Calculated properties

We ran r2SCAN+rVV10 on Y3Sb2Se (space group Immm) and found that its volume of the conventional unit cell is 331.4 Å³, its number of atoms in the cell is 12 and its volume per atom is 27.62 Å³.
We ran DFT (r2SCAN) on Pr4S5F2 (space group No. 12) and found that its volume of the conventional unit cell (22 atoms) is 493.5 Å³.
When Ba2LaTaO6 (space group C2/m) is calculated with DFT (PBEsol), the volume of the conventional unit cell is 316.9 Å³ and the number of formula units Z is 2.
When Pb4ZnS4Se (space group No. 160) is calculated with DFT (r2SCAN), the volume of the conventional unit cell (hexagonal axes) is 954.6 Å³, the number of atoms in the cell is 30 and the volume per atom is 31.82 Å³.
When VFePd4 (space group No. 47) is calculated with DFT (r2SCAN), the volume of the conventional unit cell (6 atoms) is 85.80 Å³ and the volume per atom is 14.30 Å³.
We ran DFT (r2SCAN) on HfZrNi2Au2Al2 (space group P3m1) and found that its volume of the conventional unit cell (8 atoms) is 130.6 Å³.
We ran DFT (PBE) on SrHfSb6 (space group No. 8) and found that its volume of the conventional unit cell (16 atoms) is 465.4 Å³.
We ran BEEF-vdW on B2 YMg (space group Pm-3m) and found that its volume of the conventional unit cell is 55.04 Å³ and its number of formula units Z is 1.
We ran r2SCANh on K2FeO4 (space group No. 62) and found that its volume of the conventional unit cell (Z = 4) is 452.8 Å³ and its volume per atom is 16.17 Å³.
When Bi2O3 (space group No. 227) is calculated with r2SCAN+rVV10, the volume of the conventional unit cell (Z = 16) is 1384 Å³ and the volume per atom is 17.30 Å³.
When CaAg (space group No. 63) is calculated with DFT (r2SCAN), the volume of the conventional unit cell (Z = 4) is 214.4 Å³ and the volume per atom is 26.80 Å³.
When Pb2Se3 (space group No. 166) is calculated with vdW-DF3-opt1, the volume of the conventional unit cell (hexagonal axes) is 407.2 Å³, the number of atoms in the cell is 15 and the volume per atom is 27.15 Å³.